Compound	Space group	Method	Mean atomic volume [Å3/atom]
CdHgS₂	R3m, no. 160	DFT (r2SCAN)	25.8